Simulation summary

Within DFT-r2SCAN, YHf$_{2}$Zr$_{3}$N$_{6}$ (C2/m) is found to have an unscreened Drude plasma frequency ħω_p of 6.58 eV, a minimum principal-axis bare plasma energy ħω_p,min of 5.60 eV, a lowest volume plasmon energy E$_{p}$ of 2.98 eV, a width Δ(ħω) of the transparency band above the plasmon of 0.05 eV, a quasi-static Q$_{LSPR}$ (−ε$_{1}$/ε$_{2}$) at 633 nm of 6.0 and a solar-weighted absorptance of an optically thick sample of 16 %.
Within r²SCAN+rVV10, AgIrTe$_{2}$ (R$\bar{3}$m) is found to have an E$_{hull}$ of 154 meV atom⁻¹, an E$_{coh}$ of 4.05 eV per atom, a density of 8.46 g cm⁻³ and a ΔH$_{f}$ (incl. SOC) of -0.084 eV per atom.